Simulation summary

At the r2SCAN+D4 level, BaSb (#189) shows a unit-cell volume (12 atoms) of 519.0 Å³ and a volume per atom of 43.25 Å³.
According to PET-OMat-S (machine-learned potential), IrLaP (#109) has a unit cell volume (12 atoms) of 251.0 Å³.
At the PBEsol level, kyanite (Al2O5Si) shows a unit cell volume of 296.0 Å³ and a number of formula units Z of 4.
At the MACE-MPA-0 (machine-learned potential) level, Cd2Pt (#225) shows a volume of the conventional unit cell (12 atoms) of 267.6 Å³.
At the PBEsol level, body-centered cubic vanadium shows a cell volume (2 atoms) of 25.91 Å³.
According to r2SCAN+rVV10, stannite Ag2GeS4Zn has a cell volume of 337.8 Å³ and a number of atoms in the cell of 16.
According to r²SCAN, AlPt4Sc5 (#123) has a cell volume of 180.5 Å³ and a number of formula units Z of 1.
At the SCAN level, cubic cesium tin trichloride shows a unit cell volume of 170.9 Å³ and a number of formula units Z of 1.
According to PBEsol, niobium iron antimonide (#216) has a unit cell volume of 204.0 Å³, a number of formula units Z of 4 and a volume per atom of 17.00 Å³.
At the PBEsol level, CdNa6Sn2 (#12) shows a unit cell volume of 512.1 Å³ and a number of formula units Z of 2.
At the vdW-DF-cx level, BaCdFe2O6Sr2 (#8) shows a unit cell volume of 349.0 Å³ and a number of formula units Z of 2.
According to LDA, ε-iron monosilicide (#198) has a volume of the conventional unit cell of 83.42 Å³ and a number of atoms in the cell of 8.